Computed values

Q: What does r²SCAN+U with the gap of HSE06, with independent particles give for NbMnO4 in P-1?
A: The optical constant k of the film at 193 nm is 1.43 and the real part of the film's complex refractive index at 193 nm is 2.52.